Calculated properties

formula & symmetry & case & functional & density of states within about 0.2 eV of the Fermi level [states/eV per atom] \\
\hline
RuCo4Al5 & Cmmm, no. 65 & ε_biax = -2.4% in the (001) plane & LAK & 0.240 \\